First-principles data

r²SCAN run on Ag1 La6 Mg5 (Cmmm) finished: volume of the unit cell (24 atoms) = 740.2 Å³, volume per atom = 30.84 Å³